We ran rev-vdW-DF2 on HfZrVTe6 (space group R3) and found that its crystallographic density D_x is 7.094 g/cm³, its mean NN distance is 2.796 Å, its lattice parameter a is 6.656 Å, its c-axis lattice parameter is 19.88 Å and its avg. NN distance at the Te site (3 neighbors) is 2.838 Å.

We ran r2SCAN on Al1 In1 Mg1 S3 Se1 (space group #1) and found that its crystallographic density D_x is 3.247 g/cm³, its mean NN distance is 2.335 Å, its lattice parameter a is 5.749 Å, its b lattice parameter is 5.798 Å, its c-axis lattice parameter is 6.574 Å and its mean Se–neighbor distance (3 nearest neighbors) is 2.518 Å.

We ran r2SCAN on C12 Ge5 Mo10 Ta5 Zn1 (space group #157) and found that its crystallographic density D_x is 9.84 g/cm³, its signed distance to the hull of all other phases (positive above) is 95 meV/atom, its atomisation energy per atom is 6.53 eV/atom and its electronic density of states at the Fermi level N(E_F) is 0.29 per eV per atom.

When O4 Sb1 V1 (space group #109) is calculated with r2SCAN, the crystallographic density D_x is 5.96 g/cm³ and the atomisation energy per atom is 5.17 eV/atom. In the lab, O4 Sb1 V1 (P42/mnm) shows a density of 5980 kg/m³.

When CoTi2WN5 (space group C2/m) is calculated with r2SCAN, the crystallographic density D_x is 7.42 g/cm³, the atomisation energy per atom is 6.08 eV/atom and the electronic density of states at the Fermi level N(E_F) is 0.16 per eV per atom.

We ran r2SCAN on Bi2 Ge1 Te4 (space group #119) and found that its crystallographic density D_x is 7.065 g/cm³, its mean NN distance is 3.046 Å, its lattice parameter a is 6.205 Å, its c-axis lattice parameter is 12.22 Å and its avg. NN distance at the Bi site (6 neighbors) is 3.114 Å. Experimentally, Bi2 Ge1 Te4 (trigonal, R-3m) has a density of 7.512 g/cm³ (X-ray density).

We ran r2SCAN on K1 Na1 O4 S1 (space group #156) and found that its crystallographic density D_x is 2.72 g/cm³, its signed distance to the hull of all other phases (positive above) is 14 meV/atom and its atomisation energy per atom is 4.32 eV/atom.

We ran r2SCAN+rVV10 on Ge0.48Te0.37S0.15 glass (remark: a learned potential made the glass) and found that its mass density ρ_m is 5.09 g/cm³.